Simulation summary

* CaSc2Au3 in No. 123: TM unit-cell volume (6 atoms) 122.4 Å³
* Co4In3Ge in Pmmm: HSEsol (remark: doubtful) unit cell volume 116.0 Å³, number of atoms in the cell 8, volume per atom 14.50 Å³
* Rb3CmBr6 in No. 14: r²SCAN+rVV10 volume of the unit cell 770.8 Å³, number of atoms in the cell 20, volume per atom 38.54 Å³
* Mn3Fe3(PO4)4 in No. 4: r²SCAN+U cell volume 617.8 Å³, number of atoms in the cell 52, volume per atom 11.88 Å³
* Co15Pt5Cu3Ge in No. 164: r2SCAN volume of the unit cell 578.9 Å³, number of atoms in the cell 48, volume per atom 12.06 Å³
* Zr3CoSi2 in No. 62: SevenNet-l3i5 (machine-learned potential) conventional cell volume (24 atoms) 427.4 Å³
* NaLaFeH6 in No. 216: r2SCAN cell volume 357.1 Å³, number of atoms in the cell 36
* Hf4CO in No. 65: SevenNet-0 (machine-learned potential) unit cell volume (Z = 2) 191.9 Å³
* Cu2HgGeSeS3 in No. 8: r2SCAN unit-cell volume 330.7 Å³, number of atoms in the cell 16
* MoSSe in No. 164: vdW-DF-cx unit-cell volume 114.0 Å³, number of formula units Z 2, volume per atom 19.00 Å³
* CoPd3Ni2Si3 in No. 119: SevenNet-l3i5 (machine-learned potential) cell volume (18 atoms) 258.8 Å³
* AcOF (actinium oxyfluoride) in No. 166: r²SCAN+rVV10 unit cell volume (hexagonal axes) 316.1 Å³, number of formula units Z 6
* SrPd4Si4 in No. 87: r2SCAN unit cell volume 320.4 Å³, number of atoms in the cell 18, volume per atom 17.80 Å³
* Mn2SiO4 in Fd-3m: PET-OMat-S (machine-learned potential) (remark: not the ground state) conventional cell volume 608.2 Å³, number of atoms in the cell 56
* MgZn7Se8 in No. 6: SevenNet-l3i5 (machine-learned potential) volume of the conventional unit cell 386.2 Å³, number of formula units Z 1
* SiC (silicon carbide) in No. 25: rev-vdW-DF2 unit cell volume (8 atoms) 108.7 Å³, volume per atom 13.58 Å³